[r2SCAN meta-GGA] FeB-type TiSi, dilute limit of Sb doping (remark: it replaces Si; with a chemical potential of -0.59 eV for the replaced atom): solution energy relative to the elemental solute = 1.36 eV
[r2SCAN meta-GGA] Ag1 Co4 Nb1 in F-43m (remark: doubtful): volume per atom = 12.9 Å3/atom
[r2SCAN+U] Cr1 Li3 O8 P2 in C2/m: calculated density = 3.29 g/cc, formation energy with respect to competing phases = 13 meV/atom
[r2SCAN+rVV10] Ag1 Au1 S2 in C2/m, 300 K: lattice thermal conductivity κ_L in the a direction = 1.3 W/(m K), κ_L along b = 6.7 W/(m K), lattice thermal conductivity along the c axis = 3.6 W/(m K)